Computed values

Within HSE06, K₄Hf₅O₁₂ in P-3m1 is found to have a cell volume V of 302.0 Å³, a number of atoms in the cell of 21 and a volume per atom of 14.38 Å³.
HfTa₅Sn₂ in P-4m2 was studied in r²SCAN+D3(BJ)+SOC, where its cell volume V equals 149.6 Å³ and its number of formula units Z equals 1.
Within PET-OMAD-S (machine-learned potential), rutile-type tungsten dioxide is found to have a cell volume V (Z = 2) of 65.88 Å³ and a volume per atom of 10.98 Å³.
RbCr₃TeO₈ in C2/m was studied in r²SCAN+U, where its cell volume V equals 425.6 Å³ and its number of atoms in the cell equals 26.
Within r²SCAN+rVV10, KAcTe₄ in P4/nbm is found to have a cell volume V (12 atoms) of 445.3 Å³.
Within HSE06, In₅As₃Se₃ in Cm is found to have a cell volume V (Z = 2) of 651.2 Å³.
AgCu₂GaTe₄ in Pmm2 was studied in PBEsol, where its cell volume V (Z = 1) equals 214.6 Å³.
CsCl-type cesium hydride was studied in PET-OMat-S (machine-learned potential), where its cell volume V equals 57.35 Å³ and its number of atoms in the cell equals 2.
Within PBEsol, Ge3Sn3C2 in Cm is found to have a cell volume V (16 atoms) of 322.1 Å³ and a volume per atom of 20.13 Å³.
Within HSE06, Ba2CaP2 in Cmc21 is found to have a cell volume V of 675.0 Å³ and a number of atoms in the cell of 20.
antigorite m = 17 (Mg₄₈Si₃₄O₈₅(OH)₆₂) was studied in HSE06, where its cell volume V (Z = 1) equals 2954 Å³.
Within TM, HfSn2 in Cmcm is found to have a cell volume V (Z = 4) of 262.5 Å³.
Within MACE-MPA-0+D3(BJ) (machine-learned potential), Mg3Sn2ZnO6 in P4mm is found to have a cell volume V of 187.8 Å³ and a number of formula units Z of 1.
Within r²SCAN+D4, magnesium boron nitride in P6₃/m is found to have a cell volume V of 139.3 Å³, a number of formula units Z of 2 and a volume per atom of 9.953 Å³.
C₄H₆N₂Se₂Ge in Pmmn was studied in r²SCAN+D3(BJ), where its cell volume V equals 420.8 Å³, its number of formula units Z equals 2 and its volume per atom equals 14.03 Å³.
Within PBEsol, SrCaSn₂TeS₃ in Pm is found to have a cell volume V (8 atoms) of 216.1 Å³.
Within optB88-vdW, MnP-type palladium monosilicide is found to have a cell volume V (8 atoms) of 123.3 Å³ and a volume per atom of 15.41 Å³.
Within r2SCAN, Y₄Ni₂GaGe₄ in C2/m is found to have a cell volume V of 425.5 Å³, a number of formula units Z of 2 and a volume per atom of 19.34 Å³.
indium dihydride in P1 was studied in r²SCAN+rVV10, where its cell volume V (6 atoms) equals 106.2 Å³.
Within r2SCAN, Li₂PbGeO₄ in I-42m is found to have a cell volume V (Z = 2) of 193.3 Å³.
Within PBE+U, Cu₂MnSnO₄ in Pmn2₁ is found to have a cell volume V of 218.1 Å³ and a number of atoms in the cell of 16.
Within HSE06, Ni₇O₈ in Cmmm is found to have a cell volume V (30 atoms) of 283.5 Å³.
Within GFN1-xTB (tight binding), ordered CoGe₀.₂₅Si₀.₇₅ in R3 is found to have a cell volume V (hexagonal axes) of 278.5 Å³ and a number of atoms in the cell of 24.
MnCd2In4Pb2 in Cmmm was studied in r2SCAN, where its cell volume V (Z = 2) equals 460.8 Å³ and its volume per atom equals 25.60 Å³.